First-principles data

PBEsol+DMFT run on Y₂PdZnO₆ (space group R3̄, #148) finished: largest lasting moment of a d shell in the paramagnet = 0.033 μB, largest instantaneous moment of a d shell = 1.107 μB
r2SCAN with HSE06 band edges run on magnesium orthotellurate (Mg₃TeO₆) (space group R3̄, #148), O interstitial, growth conditions giving the lowest defect formation energy finished: formation energy with Fermi level at valence band top (charge +2) = 1.52 eV, formation energy with Fermi level at valence band top (charge +1) = 2.04 eV, formation energy with Fermi level at valence band top (charge 0) = 3.38 eV, formation energy with Fermi level at valence band top (charge -1) = 7.24 eV, formation energy with Fermi level at valence band top (charge -2) = 10.24 eV
r2SCAN+rVV10 run on BaSrSiSe₄ (space group P2₁/m, #11) finished: elastic constant (C11) = 58.7 GPa, elastic constant (C12) = 17.8 GPa, elastic constant (C13) = 26.8 GPa, elastic constant (C22) = 66.0 GPa, elastic constant (C23) = 17.3 GPa, elastic constant (C33) = 70.3 GPa
r²SCAN run on CaMn₂N₃ (space group P2/c, #13) finished: density = 4.35 g/cm³, energy above competing phases = 255 meV/atom, cohesive energy = 4.35 eV/atom
HSE06 run on PtCrSbO₆ (space group P4₂nm, #102) finished: calculated band gap = 3.0 eV
GGA-PBEsol run on TiAgZnGa (space group Pmmm) finished: Poisson's ratio (Hill average) = 0.337, longitudinal speed of sound in a polycrystal = 4.755 km/s, transverse speed of sound in a polycrystal = 2.359 km/s, elastic Debye temperature = 316.8 K
r2SCAN with HSE06 band edges run on Sc₃Si₅/Si (111) Schottky contact, with interfacial Ge (remark: this method failed its lab check) finished: electron barrier = 0.15 eV, hole barrier = 0.96 eV
r²SCAN run on Cu9Ga4 (space group P-43m), dilute Mn solute (remark: it replaces Cu; with a chemical potential of -0.11 eV for the replaced atom) finished: heat of solution from its element = 0.02 eV
optPBE-vdW run on Nb3Ru6In2Ga (space group Immm) finished: volume = 16 Å³/atom
r2SCAN+SOC run on YRh₂Sn (space group I4/mmm, #139), (100) surface plane, 6.7 Å slab (remark: doubtful: it includes the strain energy of another functional's geometry) finished: surface energy = 1.3 J/m2
r2SCAN+U run on CuTiF6 (space group C2/c) finished: volume = 12 Å³/atom
r²SCAN run on ScPt₆Al (space group P4/mmm, #123) finished: shear modulus = 92.1 GPa, Young's modulus = 244 GPa, Poisson ratio = 0.33, density = 16.9 g/cm³, hydrostatic bulk modulus = 232 GPa, universal anisotropy index = 0.33
r²SCAN run on Ti₃Si (space group P6₃/mmc, #194), Cu in dilute solid solution finished: heat of solution of Cu = -0.41 eV, heat of solution of Cu at saturation = -0.06 eV, change of volume by one atom of Cu = 0.2 Å³, excess of the heat at saturation over that from the element = 0.35 eV
HSE06+SOC run on ruarsite (RuAsS) finished: undoped conductivity over relaxation time (best conducting, 900 K) = 0.0013 ×10¹⁸ per Ω m s, undoped conductivity over relaxation time (second, 900 K) = 0.0011 ×10¹⁸ per Ω m s, undoped conductivity over relaxation time (third, 900 K) = 0.0011 ×10¹⁸ per Ω m s
r²SCAN run on HfTi₄In (space group Cmmm, #65) finished: electrons per atom (filled shells, Hf 5d) = 3.2, band centre from the Fermi level (filled shells, Hf 5d) = -1.58 eV, electrons per atom (filled shells, Ti 3d) = 2.9, band centre from the Fermi level (filled shells, Ti 3d) = -1.23 eV, electrons per atom (filled shells, In 5s) = 1.1, band centre from the Fermi level (filled shells, In 5s) = -6.39 eV
r2SCAN+SOC run on lithium zinc nitride (LiZnN) (space group F4̄3m, #216), hole transport (remark: The undoped crystal's own electrons and holes change the coefficient by 10 μV/K or more up to 10¹⁸ per cm³ at 900 K, and the second set's often at heavier doping and lower temperature too. Those values hang on the gap, and on giving electrons and holes the same relaxation time. r2SCAN usually makes a gap too narrow. HSE06 gives these bands a gap of 1.90 eV) finished: highest power factor over relaxation time (300 K) = 19 ×10¹⁰ W/(m K² s), highest power factor over relaxation time (600 K) = 53 ×10¹⁰ W/(m K² s), highest power factor over relaxation time (900 K) = 90 ×10¹⁰ W/(m K² s)